Simulation summary

According to r2SCAN+rVV10, KInSe2 (space group I4/mcm) has a magnetic moment of 0.00 μB per formula unit.